Formula, Space group, System, Theory, Calculated electronic band gap [eV]
Ag10SiGe, Imm2, -, AM05, 0.00
CuMoSe4, P-1, P-1 order with 0% unlike pairs, hybrid DFT (HSE06), 0.00
Sc2Au, I4/mmm, -, hybrid DFT (HSE06), 0.00
Cu₂MgS₂Se₂Si, Fmm2, -, SOGGA11, 1.11
GaAl4N5, I-4, -, r²SCAN+D3(BJ), 3.96
CsFeSe₃Zr, P2₁/m, -, r²SCAN+rVV10, 0.30
dititanium carbide, -, "(100)-oriented film, about 10 Å thick, with Zr for the outermost Ti", hybrid DFT (HSE06), 0.00
Br₂CuK, Cmcm, -, hybrid DFT (HSE06), 3.12
K₂S₂SeTh, C2/m, -, r²SCAN+rVV10, 3.14
C₄HfNbTa₂, P-1, -, r²SCAN+SOC, 0.00
K2PtCl6, I4/m, -, hybrid DFT (HSE06), 3.08
ReTaTe₄, Pmmn, -, vdW-DF-cx, 0.57